Simulation summary

## TaMo2ReS8 (Pmm2)
rev-vdW-DF2 results
volume of the unit cell: 214.0 Å³
number of formula units Z: 1